When conduction electrons in Zr₂Al₄C₅ (R3̄m, rhombohedral) is calculated with HSE06 + SOC, the Seebeck coefficient at 300 K (doping 1e+18 per cm³) is -10 μV/K, the Seebeck coefficient at 300 K (doping 1e+19 per cm³) is -10 μV/K, the Seebeck coefficient at 300 K (doping 1e+20 per cm³) is -10 μV/K and the Seebeck coefficient at 300 K (doping 1e+21 per cm³) is -9 μV/K.
We ran r2SCAN + SOC on conduction electrons in Ag₂HgSiSe₂S₂ (Fmm2, orthorhombic) (remark: The undoped crystal's own electrons and holes change the coefficient by 10 μV/K or more up to 10¹⁸ per cm³ at 600 K and up to 10¹⁹ at 900 K, and the second set's often at heavier doping and lower temperature too. Those values hang on the gap, and on giving electrons and holes the same relaxation time. r2SCAN usually makes a gap too narrow. HSE06 gives these bands a gap of 1.08 eV) and found that its Seebeck coefficient at 300 K (doping 1e+18 per cm³) is -248 μV/K, its Seebeck coefficient at 300 K (doping 1e+19 per cm³) is -93 μV/K and its Seebeck coefficient at 300 K (doping 1e+20 per cm³) is -29 μV/K.
When positive charge carriers (holes) in AgCuAl₂Te₄ (I4̄2m, tetragonal) is calculated with r2SCAN + SOC (remark: The undoped crystal's own electrons and holes change the coefficient by 10 μV/K or more up to 10¹⁸ per cm³ at 900 K, and the second set's often at heavier doping and lower temperature too. Those values hang on the gap, and on giving electrons and holes the same relaxation time. r2SCAN usually makes a gap too narrow. HSE06 gives these bands a gap of 1.30 eV), the Seebeck coefficient at 300 K (doping 1e+18 per cm³) is 383 μV/K, the Seebeck coefficient at 300 K (doping 1e+19 per cm³) is 212 μV/K, the Seebeck coefficient at 300 K (doping 1e+20 per cm³) is 112 μV/K and the Seebeck coefficient at 300 K (doping 1e+21 per cm³) is 43 μV/K.
When conduction electrons in AuAlTe₂ (Pccm, orthorhombic) is calculated with HSE06 + SOC, the Seebeck coefficient at 300 K (doping 1e+18 per cm³) is -352 μV/K, the Seebeck coefficient at 300 K (doping 1e+19 per cm³) is -168 μV/K and the Seebeck coefficient at 300 K (doping 1e+20 per cm³) is -50 μV/K.
We ran HSE06 + SOC on conduction electrons in CaSn₂O₄ (Imma, orthorhombic) and found that its Seebeck coefficient at 300 K (doping 1e+18 per cm³) is -435 μV/K, its Seebeck coefficient at 300 K (doping 1e+19 per cm³) is -245 μV/K, its Seebeck coefficient at 300 K (doping 1e+20 per cm³) is -120 μV/K and its Seebeck coefficient at 300 K (doping 1e+21 per cm³) is -46 μV/K.
When electrons in AsTeSe (C2/m) is calculated with HSE06 + SOC, the Seebeck coefficient at 300 K (doping 1e+18 per cm³) is -343 μV/K, the Seebeck coefficient at 300 K (doping 1e+19 per cm³) is -187 μV/K, the Seebeck coefficient at 300 K (doping 1e+20 per cm³) is -125 μV/K and the Seebeck coefficient at 300 K (doping 1e+21 per cm³) is -47 μV/K.
We ran r2SCAN + SOC on conduction electrons in La₂MgZnS₅ (Cmc2₁, orthorhombic) and found that its Seebeck coefficient at 300 K (doping 1e+18 per cm³) is -462 μV/K, its Seebeck coefficient at 300 K (doping 1e+19 per cm³) is -267 μV/K, its Seebeck coefficient at 300 K (doping 1e+20 per cm³) is -100 μV/K and its Seebeck coefficient at 300 K (doping 1e+21 per cm³) is -19 μV/K.
We ran HSE06 + SOC on electrons in BaAg2SiSe4 (I222) and found that its Seebeck coefficient at 300 K (doping 1e+18 per cm³) is -307 μV/K, its Seebeck coefficient at 300 K (doping 1e+19 per cm³) is -132 μV/K and its Seebeck coefficient at 300 K (doping 1e+20 per cm³) is -54 μV/K.
When conduction electrons in BiIn₂S₄ (Imma, orthorhombic) is calculated with HSE06 + SOC, the Seebeck coefficient at 300 K (doping 1e+18 per cm³) is -5 μV/K, the Seebeck coefficient at 300 K (doping 1e+19 per cm³) is -5 μV/K, the Seebeck coefficient at 300 K (doping 1e+20 per cm³) is -5 μV/K and the Seebeck coefficient at 300 K (doping 1e+21 per cm³) is -3 μV/K.
When positive charge carriers (holes) in AgSb(PO₄)₂ (P3̄, trigonal) is calculated with HSE06 + SOC, the Seebeck coefficient at 300 K (doping 1e+18 per cm³) is 668 μV/K, the Seebeck coefficient at 300 K (doping 1e+19 per cm³) is 470 μV/K, the Seebeck coefficient at 300 K (doping 1e+20 per cm³) is 278 μV/K and the Seebeck coefficient at 300 K (doping 1e+21 per cm³) is 125 μV/K.
We ran r2SCAN + SOC on conduction electrons in InBF₄ (Pnma, orthorhombic) and found that its Seebeck coefficient at 300 K (doping 1e+18 per cm³) is -525 μV/K, its Seebeck coefficient at 300 K (doping 1e+19 per cm³) is -329 μV/K, its Seebeck coefficient at 300 K (doping 1e+20 per cm³) is -148 μV/K and its Seebeck coefficient at 300 K (doping 1e+21 per cm³) is -47 μV/K.
When positive charge carriers (holes) in Bi₇O₅F₁₁ (C2, monoclinic) is calculated with HSE06 + SOC (remark: The holes are so heavy that they may hop rather than move in bands, which the calculation assumes), the Seebeck coefficient at 300 K (doping 1e+18 per cm³) is 760 μV/K, the Seebeck coefficient at 300 K (doping 1e+19 per cm³) is 562 μV/K, the Seebeck coefficient at 300 K (doping 1e+20 per cm³) is 363 μV/K and the Seebeck coefficient at 300 K (doping 1e+21 per cm³) is 157 μV/K.